Within r2SCAN+rVV10, BaGa₂SnSe₆ (No. 15) is found to have an effective mass of electrons at an angle of 6° to the normal of the (100) plane of 0.26 mₑ, a conduction-band effective mass at 6° from the c axis of 0.38 mₑ and a me* along b of 0.42 mₑ.
BaLaSe2F (P4/nmm) was studied in r2SCAN+rVV10, where its in-plane (ab) electron effective mass equals 0.31 mₑ.
Cu₂AlBS₄ (No. 82) was studied in r²SCAN, where its in-plane (ab) electron effective mass equals 0.40 mₑ and its me* along c equals 0.77 mₑ.
Rb₃PrSm₂Te₆ (No. 12) was studied in r2SCAN+rVV10, where its me* along b equals 0.42 mₑ, its conduction-band effective mass along a equals 0.42 mₑ and its me* (⊥ ab) equals 0.72 mₑ.
Sr₂CrHfO₆ (No. 87) was studied in r2SCAN+U, where its in-plane (ab) electron effective mass equals 0.51 mₑ.
Within r2SCAN+rVV10, C₆H₂₀Cl₄N₄ (No. 12) is found to have an effective mass of electrons at an angle of 4° to the normal of the (100) plane of 2.8 mₑ, a me* along b of 4.8 mₑ and a conduction-band effective mass at 4° from the c axis of 11 mₑ.
Within r²SCAN, KTlBaF₆ (No. 163) is found to have an in-plane (ab) electron effective mass of 0.95 mₑ and a me* along c of 1.0 mₑ.
Within r2SCAN+rVV10, Cs₂Ge₃Cl₈ (No. 12) is found to have a me* along b of 0.60 mₑ and a me* along c of 2.7 mₑ.
Within r²SCAN, SrSnTeO₆ (No. 163) is found to have an in-plane (ab) electron effective mass of 0.40 mₑ and a me* along c of 0.58 mₑ.
Within r2SCAN+rVV10, Ge₃SeS₂ (No. 11) is found to have an electron m* at 8° relative to the a axis of 0.15 mₑ, a me* along b of 0.18 mₑ and a conduction-band effective mass at 8° from the normal to the (001) plane of 0.73 mₑ.
C9H11Br2NO2 (P-1) was studied in r2SCAN+rVV10, where its me* at 5° from [01−1] equals 0.83 mₑ, its me* at 30° from [111] equals 13 mₑ and its me* at 17° from [1−1−1] equals 30 mₑ.
Na3In3OsO8 (R-3m) was studied in r²SCAN, where its in-plane (ab) electron effective mass equals 5.9 mₑ and its me* along c equals 13 mₑ.
Within r2SCAN+U, Mn3Fe2W(PO4)6 (P1) is found to have a conduction-band effective mass at 8° from the c axis of 4.9 mₑ and an effective mass of electrons at an angle of 14° to the normal of the (100) plane of 22 mₑ.
RbTiBr₅ (No. 44) was studied in r2SCAN+rVV10, where its conduction-band effective mass along a equals 4.6 mₑ and its me* along c equals 39 mₑ.
Within r2SCAN+rVV10, C15H12N4 (P-1) is found to have an effective mass of electrons (12° from the normal to the a–c plane) of 2.1 mₑ, an electron m* at 12° relative to the a axis of 5.9 mₑ and a conduction-band effective mass at 5° from the normal to the (001) plane of 14 mₑ.
Within r²SCAN, Bi₂ClF₅ (No. 71) is found to have a me* along c of 0.24 mₑ, a conduction-band effective mass along a of 0.52 mₑ and a me* along b of 3.3 mₑ.